Calculated properties

| Compound | Functional | Free energy of grain boundary segregation [eV] | Minimum segregation energy [eV] | Volume misfit of the solute atom [Å^3] |
|---|---|---|---|---|
| Sn in Ag at 600 K | r2SCAN | -0.141 | -0.277 | 5.85 |